First-principles data

* Y4SnSb2 [#122]: r²SCAN+rVV10 net magnetic moment 0.28 μB/atom
* HgTcF5 [#15]: r²SCAN net magnetic moment 0.00 μB/atom
* ScO (scandium monoxide) [#194]: r²SCAN net magnetic moment 0.00 μB/atom
* FeB-type manganese monoboride [#62]: vdW-DF3-opt2 net magnetic moment 0.90 μB/atom; vs experiment: saturation moment per atom = 0.96 μB
* TlSrMnBr5 [#15]: r²SCAN+U+rVV10 net magnetic moment 0.00 μB/atom
* Zr6MnSn2 [#189]: r²SCAN net magnetic moment 0.30 μB/atom
* ScZrAs2 [#141]: r²SCAN net magnetic moment 0.00 μB/atom
* Y4Sb2Te [#122]: r²SCAN+rVV10 net magnetic moment 0.21 μB/atom
* ScZr3O [#221]: r²SCAN net magnetic moment 0.00 μB/atom
* MnV2Se4 [#12]: r²SCAN net magnetic moment 0.00 μB/atom
* BaSiF6 [R-3m]: r²SCAN+rVV10 net magnetic moment 0.00 μB/atom
* Ra2USe4 [#55]: r²SCAN+rVV10 net magnetic moment 0.00 μB/atom
* CuMnBr5 [#15]: r²SCAN+U+rVV10 net magnetic moment 0.43 μB/atom
* Zr3SnO8 [#42]: r²SCAN+rVV10 net magnetic moment 0.00 μB/atom
* Cr2S3 (chromium sesquisulfide) [#167]: r²SCAN net magnetic moment 1.20 μB/atom
* NiAs-type chromium(II) selenide [#194]: r²SCAN+rVV10 (remark: the magnetic order is undecided) net magnetic moment 2.00 μB/atom